formula & space group & system & theory & remark & result \\
\hline
P$\bar{4}$m2 AlInAs$_2$(112) [zincblende (110)] deposited on Ia$\bar{3}$ scandium oxide (110) & - & - & r²SCAN+rVV10 with HSE06 band edges & - & ΔE$_v$ (AlInAs$_2$ relative to Sc$_2$O$_3$) 3.11 eV; ΔE$_c$ (AlInAs$_2$ relative to Sc$_2$O$_3$) -1.18 eV \\
monoclinic TaMoS$_4$ & Pm & - & hybrid DFT (HSE06) & - & maximum magnitude of the atomic-sphere moment μ(Mo) 0.38 μ_B \\
P2$_1$/c SrBiO$_3$(10$\bar{1}$)/F$\bar{4}$3m cadmium selenide (110) interface & - & - & r²SCAN+rVV10 & - & work of separation (WoS) 0.98 J/m^2; shortest interatomic distance across the interface 1.79 Å; interface dipole potential step ΔV -0.50 eV \\
amorphous B44N41H8C7 at 2.928 g/cm³ & - & - & r²SCAN+rVV10 & a learned potential made the glass; the glass is under strong stress; this method failed its lab check; its conductivities tend to be low & κ$_{AF}$ at 100 K 0.455 W/(m·K); κ$_{AF}$ at 150 K 0.856 W/(m·K); κ$_{AF}$ at 200 K 1.26 W/(m·K); κ$_{AF}$ at 250 K 1.63 W/(m·K); κ$_{AF}$ at 400 K 2.42 W/(m·K); κ$_{AF}$ at 500 K 2.74 W/(m·K) \\
orthorhombic CsNdHgSe$_3$ & Cmcm & - & r²SCAN+rVV10 and r²SCAN & - & conduction-band Fröhlich electron–phonon coupling constant 1.34; electron polaron binding energy 26 meV; electron polaron effective mass 0.34 mₑ; hole–LO-phonon Fröhlich coupling α$_h$ 2.23; E$_b$ (hole polaron) 44 meV; hole polaron effective mass 1.1 mₑ \\
rhombohedral SrCoGe$_2$ & R$\bar{3}$m & $\mathrm{V_{Sr}}$ (q = 0), 32-atom host supercell & DFT (r2SCAN) & doubtful & net spin magnetic moment per cell 8.415 μ_B \\
Ba2MgP2 & Ibam & - & HSE06 + spin-orbit coupling & - & intrinsic thermopower at 600 K with a scattering rate proportional to the density of states -553 μV K⁻¹; intrinsic thermopower at 900 K with a scattering rate proportional to the density of states -514 μV K⁻¹ \\
rhombohedral KLi$_2$Ga$_2$Ge$_2$ & R$\bar{3}$m & - & DFT (r2SCAN) & - & average Bader charge of K 0.76 e; average Bader charge of Li 0.85 e; average Bader charge of Ga -0.31 e; average Bader charge of Ge -0.93 e \\
monoclinic Cs$_3$Cr$_2$O$_8$H & C2/c & - & hybrid DFT (HSE06) & - & theoretical smallest valence-to-conduction band separation at the same k-point 4.46 eV; theoretical E$_{gap}$ with SO coupling 4.44 eV \\
orthorhombic Fe$_6$In$_2$SnPb$_3$ & Imm2 & - & r²SCAN+rVV10 & not the ground state & volume 19 Å3/atom \\
orthorhombic LaRhCu$_4$ & Cmmm & - & DFT (r2SCAN) & - & La 5d projected DOS at the Fermi level (states/eV per La atom) 0.48; La 4f projected DOS at the Fermi level (states/eV per La atom) 0.054; Rh 4d projected DOS at the Fermi level (states/eV per Rh atom) 0.32; Cu 3d projected DOS at the Fermi level (states/eV per Cu atom) 0.067 \\
Heusler MnPd$_2$Sn & - & - & hybrid DFT (HSE06) & without LO-TO splitting & highest phonon wavenumber at q = 0 (without LO–TO splitting) 180 cm^-1 \\
monoclinic Sr$_2$Bi$_2$O$_2$Se$_3$ & C2/m & - & HSE06 + spin-orbit coupling & - & n$_i$(600 K) 4.2e+14 cm⁻³; n$_i$(900 K) 4.8e+16 cm⁻³ \\
Mg5PdPb & P4/mmm & - & DFT (r2SCAN) & - & interband contribution to ε$_2$ at 0.5 eV 28; interband contribution to ε$_2$ at 0.75 eV 33; interband contribution to ε$_2$ at 1 eV 27; interband contribution to ε$_2$ at 1.25 eV 21; interband contribution to ε$_2$ at 1.5 eV 33; interband contribution to ε$_2$ at 2 eV 36 \\
Sr2TmTaO6 & P21/c & - & DFT (r2SCAN) & - & high-frequency dielectric constant 4.04; ionic permittivity 22.2; refractive index n 2.01; Δn 0.009; reflectivity below the band gap 0.112; electronic part of the polarisability (α$_{el}$) 16.6 Å³ per formula unit \\
monoclinic Zr$_8$C$_3$N$_2$ & C2/m & - & DFT (r2SCAN) & - & average Bader charge of Zr 1.34 e; average Bader charge of C -2.27 e; average Bader charge of N -1.97 e \\